Computed values

Compound & Space group & Functional & Maximum phonon frequency (r2SCAN) [cm⁻¹] & Lowest cell-doubling phonon frequency (r2SCAN, negative if imaginary) [cm⁻¹] & Band-edge frequency ratio f_upper/f_lower of the first phononic bandgap calculated with r2SCAN (1 if no gap exists) & r2SCAN harmonic volumetric specific heat at 298 K [MJ/(m³·K)] \\
\hline
ErNiSi3 & #65 & r2SCAN, harmonic & 485 & 53 & 1.03 & 2.27 \\
Y4NiGa3 & #25 & r2SCAN, harmonic & 206 & 30 & 1 & 1.742 \\